Calculations on Ag2Zn2Ga7 (C2/c) with r²SCAN yield a Vzz(Ag) of 6.04 ×10²¹ V/m², a quadrupole asymmetry parameter for silver of 0.72, a Vzz(Zn) of 3.11 ×10²¹ V/m², a quadrupole asymmetry parameter for zinc of 0.78, an unsigned quadrupole coupling constant (QCC) of Zn of 9.16 MHz and a highest pure quadrupole resonance frequency of zinc of 2.51 MHz. With GGA-PBEsol, we obtain for zinc-blende CdS (+1.5% shear strain between [110] and [001]) a strain energy of 0.455 meV/atom and a τ of 0.392 GPa. With r2SCAN+rVV10 with HSE06 band edges, we obtain for P42/mnm MgF2(110) on I4/mmm Sr4As2O(110) a valence band offset of MgF2 with respect to Sr4As2O of -7.09 eV and a conduction band offset of MgF2 with respect to Sr4As2O of 0.798 eV. With HISS, we obtain for hexagonal Cu2GaAlO4 (P-6m2, no. 187) a calculated Eg (direct) of 4.494 eV. Calculations on neutral Sr_Al (site 1 of 3) in tetragonal Sr2Zn3InAl4 (P-4m2, no. 115) (30-atom cell, from the pure elements) with MACE-MPA-0 (machine-learned potential) yield a ΔEf of 1.5 eV. Calculations on HfTaSnTe6 (P3m1) with DFT-LDA yield a density of states within about 0.2 eV of the Fermi energy of 0.542 states/eV per atom. With r2SCAN+rVV10, we obtain for trigonal SrMg2Sb2(0001) grown on tetragonal SnO2(100) a work per unit area to separate the interface into two free surfaces of 1.10 J m⁻², a closest atomic contact across the interface of 1.95 Å and an interface dipole potential of -2.03 eV. With r²SCAN, we obtain for MnPt5P (P4/mmm) a shear modulus of elasticity of 77.8 GPa, a Young's modulus E of 210 GPa, a negative ratio of transverse to axial strain of 0.35, a ρ_calc of 16.6 g/cm^3, a bulk modulus of 227 GPa and a universal anisotropy index A^U of 0.61. Calculations on V_O in low clinoenstatite MgSiO3 (site 4e at 0.39 0.22 0.51) with DD-RSH-CAM (remark: further charges may be stable) yield a spectral width of the emission at T = 300 K (h⁺ capture, initial q = -1) of 0.92 eV. With r2SCAN+rVV10, we obtain for monoclinic Cs3Pu2ZrTe6 (C2/m, no. 12) a mh* along b of 17 mₑ and a hole effective mass mh* at 3° from the (001) normal of 30 mₑ. With r2SCAN with HSE06 band edges, we obtain for Al_Ga in α-GaPO4 (in the growth that favours it most) (remark: Its formation energy is below zero at every Fermi level, so either the crystal takes up this defect in bulk, or a competing phase that would limit it isn't listed) a defect formation energy at the valence band maximum (q = 0) of -0.12 eV. Calculations on triclinic K3IrO5 (P1, no. 1) with r²SCAN yield a formation enthalpy of -1.3 eV/atom. Calculations on orthorhombic CH4CsN3 (Pnma, no. 62) with HSE yield a calculated band-gap energy of 5.5 eV. Calculations on orthorhombic Cs2MgCl4 (Pnma, no. 62) with r2SCAN+rVV10 yield a me* of 0.42 mₑ. With HSE, we obtain for tetragonal LaCeSe2F2 (P4mm, no. 99) a calculated band-gap energy of 1.9 eV. With r2SCAN+rVV10, we obtain for amorphous In66Sn24W10 oxide (remark: a learned potential made the glass) a volumetric mass density of 6.735 g/cm^3, an elastic modulus of 95.694 GPa, a mean cation coordination number of 5.633, an average nearest-neighbor bond length of 2.107 Å and a formation energy per atom (E_form) of -1.833 eV/atom.